- HfZrO4 [P-4m2, tetragonal], nitrogen dopant on an oxygen site (next to 2 Zr), substituted fraction x = 1/16: GGA-PBEsol net spin magnetisation per cell 1 μB, maximum local spin moment 0.503 μB
- cubic antiperovskite Na3OCl, neutral chlorine vacancy, 40-site supercell: r²SCAN net spin magnetisation per cell 1 μB, maximum local spin moment 0.016 μB
- shandite-type Co3InSnS2, antimony dopant on a tin site, substituted fraction x = 1/4: GGA-PBE (remark: doubtful) net spin magnetisation per cell 0.947 μB
- Pb3ZrTi2O9 [Pmm2], Cu substituting for Pb (site 2 of 2), 1 in 6: GGA-PBEsol net spin magnetisation per cell 1 μB, maximum local spin moment 0.558 μB
- monoclinic LiYO2, neutral lithium on the yttrium site, 32-site supercell: SCAN net spin magnetisation per cell 1.999 μB, maximum local spin moment 0.381 μB
- Sr3SeTe2 [P-6m2], neutral Se vacancy, 24-atom cell: LDA net spin magnetisation per cell 0.000 μB, maximum local spin moment 0.000 μB
- CsCl-type CoSi [Pm-3m, cubic], ruthenium dopant on a cobalt site, substituted fraction x = 1/16: rSCAN (remark: doubtful) net spin magnetisation per cell 14.23 μB
- Pb2ZrTiO6 [Pm, monoclinic], nitrogen dopant on an oxygen site (next to 2 Zr), substituted fraction x = 1/18: GGA-PBE net spin magnetisation per cell 1 μB
- Sc2Ti2O7 [C2/m, monoclinic], magnesium dopant on a scandium site, 25% Mg-doped: PBE+U net spin magnetisation per cell 1 μB, maximum local spin moment 0.135 μB
- As, substitutional tellurium impurity in a sheet, +2% in-plane biaxial strain, 1 in 32 substituted: HSE06+D3(BJ) (remark: doubtful) net spin magnetisation per cell 1 μB
- ZnGeN2 [P3m1, trigonal], neutral zinc vacancy, 36-site supercell: LDA (remark: doubtful) net spin magnetisation per cell 0.148 μB, maximum local spin moment 0.036 μB
- YScAl2O6 [R3, rhombohedral], germanium dopant on a scandium site, substituted fraction x = 1/4: r²SCAN net spin magnetisation per cell 1 μB, maximum local spin moment 0.155 μB
- Mg4GeSiO8 [P3m1, trigonal], neutral magnesium vacancy (site 1 of 2), 28-site supercell: GGA-PBEsol net spin magnetisation per cell 2 μB, maximum local spin moment 0.305 μB